Crystal & Symmetry & System & Theory & Remark & Result \\
\hline
B4NP2As & R3m, rhombohedral & - & PET-OMat-S (machine-learned potential) & - & elastic constant C44 117.5 GPa; Poisson's ratio (Hill average) 0.339; Vickers hardness (empirical estimate) 8.721 GPa; longitudinal speed of sound in a polycrystal 8.005 km/s; transverse speed of sound in a polycrystal 3.953 km/s; elastic Debye temperature 595.8 K \\
BaZnOS & Cmcm, orthorhombic & n-type conduction & HSE06 with spin–orbit coupling & - & highest power factor over relaxation time (300 K) 3.4 ×10¹⁰ W/(m K² s); highest power factor over relaxation time (600 K) 12 ×10¹⁰ W/(m K² s); highest power factor over relaxation time (900 K) 23 ×10¹⁰ W/(m K² s) \\
cubic indium antimonide (110) with a MAX-phase Ti2GaN(10-10) overlayer & - & - & r2SCAN+rVV10 with HSE06 band edges & this method failed a lab check: a barrier's change between two metals on one substrate & electron barrier 0.0182 eV; hole barrier 0.0706 eV \\
CuSc5Te8 & F-43m & - & r2SCAN+rVV10 & without LO-TO splitting & top optical phonon 257 cm⁻¹ \\
AgAu6 & R-3 & - & r2SCAN & - & colour CIELAB (L*) 89; colour CIELAB (a*) 2; colour CIELAB (b*) 20; colour CIELAB (C*) 20 \\
Na3Li3MgBr8 & R-3m & - & r2SCAN+rVV10 & - & electron density of states mass 0.34 m_e; effective density of conduction states at 300 K 4.9e+18 per cm³; distance to the next conduction band 0.96 eV; hole mass 2.2 m_e; hole density of states mass 6.1 m_e; effective density of valence states at 300 K 3.8e+20 per cm³ \\
Rh2ZrSn & Pmmn, orthorhombic & - & r2SCAN & - & interband ε2 (3 eV) 15; interband ε2 (5 eV) 13 \\
Ca2BiSbO6 & R-3, rhombohedral & - & r2SCAN & - & elastic constant (C11) 246 GPa; elastic constant (C12) 112 GPa; elastic constant (C13) 76.6 GPa; elastic constant (C33) 180 GPa; elastic constant (C44) 60.1 GPa; elastic constant (C14) -10.3 GPa \\
La6BiAs5 & C2/m, monoclinic & - & r2SCAN+rVV10 & - & nearest neighbours (La–As) 3.03 Å; nearest neighbours (La–Bi) 3.22 Å \\
Sc2Se2S & C2/m, monoclinic & - & r2SCAN & - & mean linear thermal expansion at 300 K 12.3 ppm/K; mean linear thermal expansion from 300 to 1000 K 13.0 ppm/K; fully quasi harmonic thermal expansion at 300 K 13.1 ppm/K; mean Gruneisen parameter at 300 K 1.21; thermal pressure at 300 K 2.0 MPa/K; zero point swelling 0.51 % of volume \\
LiTl2Pu3O12 & C2/m, monoclinic & - & r2SCAN+U & - & volume 16.9 Å³ per atom \\
interface of silver tantalate with strontium titanate on a (001) SrTiO3 substrate & - & - & a dielectric-dependent hybrid with spin–orbit coupling & this method failed a lab check: barrier for electrons & electron barrier from the first layer into the second -0.153 eV \\
Mg2PdO4(010) & Cmmm, orthorhombic & outermost layer half a layer of PdO2, subsurface O, from the bulk band edges & HSE06 & - & surface electron affinity 4.31 eV \\
Sr2ScGaS5 & Cmc21, orthorhombic & lanthanum-on-strontium substitution, Wyckoff site 4a, (x, y, z) = (0, 0.13, 0.36), atomic chemical potentials minimizing the defect formation energy & r2SCAN with HSE06 band edges & further charges may be stable & formation energy with Fermi level at valence band top (charge +1) -2.00 eV; formation energy with Fermi level at valence band top (charge 0) 0.80 eV \\
MgInVS4 & Imma, orthorhombic & - & r2SCAN shifted to the HSE06 gap & - & calculated onset above band gap 0.23 eV; onset of direct absorption at 10 per μm 2.19 eV \\
Mg6AgIn2 & C2/m, monoclinic & - & r2SCAN & - & plasma frequency 6.70 eV; rms Fermi velocity 10.1 ×10⁵ m/s; resistivity times mean free path 11.8 ×10⁻¹⁶ Ω m²; lowest plasma frequency 6.27 eV; highest plasma frequency 6.95 eV; resistivity times mean free path along best axis 11.2 ×10⁻¹⁶ Ω m² \\
MnPdZn2 & I4/mmm, tetragonal & - & r2SCAN & - & states at the Fermi level per eV per atom of its element (Mn 3d) 0.38; states at the Fermi level per eV per atom of its element (Pd 4d) 0.14; states at the Fermi level per eV per atom of its element (Zn 3d) 0.007 \\
ReTe2 & P-1, triclinic & - & HSE06 & - & calculated layer band gap 1.49 eV \\
ZnInGaTe2Se2 & C2 & - & r2SCAN with spin–orbit coupling & - & undoped Seebeck coefficient (best conducting, 600 K) -86 μV/K; undoped Seebeck coefficient (best conducting, 900 K) -133 μV/K; undoped Seebeck coefficient (second, 600 K) -625 μV/K; undoped Seebeck coefficient (second, 900 K) -444 μV/K; undoped Seebeck coefficient (third, 600 K) -855 μV/K; undoped Seebeck coefficient (third, 900 K) -621 μV/K \\
BeAg2GeTe3Se & P1, triclinic & lattice parameters set to BeAg2SnTe3Se values & PBEsol & - & lowest optical phonon at the zone centre (negative if imaginary) 35.63 cm⁻¹ \\
In6Ga2Sn & C2/m, monoclinic & - & r2SCAN & - & electrons per atom (filled shells, In 5s) 1.3; band centre from the Fermi level (filled shells, In 5s) -4.58 eV; electrons per atom (filled shells, In 5p) 1.7; band centre from the Fermi level (filled shells, In 5p) -3.68 eV; electrons per atom (filled shells, Ga 4s) 1.3; band centre from the Fermi level (filled shells, Ga 4s) -5.29 eV \\
Co3CuAl2 & P4mm & -3% biaxial strain in the (001) plane & MACE-MPA-0 (machine-learned potential) & - & lowest optical phonon at the zone centre (negative if imaginary) 115.0 cm⁻¹ \\
Y4NiZn & F-43m & - & r2SCAN & - & energy of formation -0.25 eV per atom \\
Mg3CdHf4Pt6 & Pm, monoclinic & - & HSE06 & - & energy of mixing from Mg2Hf2Pt3 and Cd2Hf2Pt3 in the R3m structure 8.981 meV/atom \\
Ba2Pd3Al9 & C2/c, monoclinic & - & r2SCAN & - & resistivity times mean free path along worst axis 68.9 ×10⁻¹⁶ Ω m² \\
Ti5Al2 & C2/m, monoclinic & under 3 GPa pressure & HSE06 & - & volume 16.1 Å³ per atom \\
Cu2HgSnTeS3 & Cm, monoclinic & - & HSE06 & with spin-orbit coupling & energy above competing phases 52 meV/atom \\
BaSr2SbN & P4/mmm, tetragonal & - & r2SCAN+rVV10 & - & shear modulus 37.1 GPa; Young's modulus 88.7 GPa; Poisson ratio 0.19; density 5.06 g/cm³; hydrostatic bulk modulus 48.2 GPa; universal anisotropy index 0.16 \\
Cr3W(PO4)6 & P1, triclinic & - & r2SCAN+U & - & electron mass (at 16° from b) 11 m_e; electron mass (at 15° from the normal to the bc plane) 20 m_e; electron mass (at 21° from [01−1]) 47 m_e \\
LiSr2(CN2)I3 & Fd-3m & - & r2SCAN & - & field gradient's asymmetry (I) 0.70; quadrupole coupling size (I) 59.0 MHz; highest NQR line (I) 16.4 MHz \\
Pd7SbP2 & I4/mmm, tetragonal & - & r2SCAN & - & wavelength (dip in reflectance) 440 nm; reflectance (dip in reflectance) 39 % \\
AgC4N3 & Ima2, orthorhombic & - & r2SCAN and r2SCAN+rVV10 & - & largest Pockels coefficient 3.66 pm/V; largest n3r 21.2 pm/V; largest n3r over the permittivity along the field 3.89 pm/V \\